First-principles data

- La3Ge [I4/mmm, No. 139]: PET-OMAD-S (machine-learned potential) cell volume (8 atoms) 220.7 Å³
- CaGeTe2 [R-3m]: GGA-PBEsol unit cell volume (hexagonal axes) 344.9 Å³, number of formula units Z 3
- Mo3W2 [C2/m, No. 12]: r²SCAN volume of the unit cell 158.0 Å³, number of formula units Z 2, volume per atom 15.80 Å³
- CoPdSi2 [P21]: GGA-PBE cell volume V (8 atoms) 100.9 Å³
- InB3N3P [Amm2]: vdW-DF3-opt2 unit-cell volume (16 atoms) 232.0 Å³, volume per atom 14.50 Å³
- ZnCd2SeTe2 [Imm2, No. 44]: PET-OMAD-S (machine-learned potential) unit-cell volume 359.8 Å³, number of atoms in the cell 12
- C [Cmcm, No. 63]: PET-MAD-S 1.6 (machine-learned potential) cell volume 147.8 Å³, number of atoms in the cell 24
- Sr2ZnTe2F2 [P-4m2]: mBEEF cell volume (Z = 1) 172.4 Å³
- KCsNO8I [I-4m2, No. 119]: LDA conventional cell volume 408.0 Å³, number of formula units Z 2
- Sc8AsP3Sb4 [I4/mmm, No. 139]: MACE-MPA-0 (machine-learned potential) volume of the unit cell (32 atoms) 721.5 Å³, volume per atom 22.55 Å³
- CaCd2ZnSe4 [R3m]: GGA-PBEsol cell volume (hexagonal axes) 672.3 Å³, number of atoms in the cell 24, volume per atom 28.01 Å³
- Al6In2CdSr3Sb3 [P31m, No. 157]: PET-OMAD-S (machine-learned potential) volume of the conventional unit cell (Z = 1) 409.0 Å³
- Fe6SmAs3P [P-6m2, No. 187]: GGA-PBE unit cell volume (11 atoms) 146.1 Å³
- InNaRb2Cl4 [P2/m, No. 10]: r²SCAN conventional cell volume (Z = 1) 253.9 Å³
- K2Na2SSe [P4mm]: PET-OMat-S (machine-learned potential) unit cell volume 168.9 Å³, number of formula units Z 1
- AgDySe2 [P2_12_12_1, No. 19]: r²SCAN volume of the conventional unit cell (16 atoms) 396.5 Å³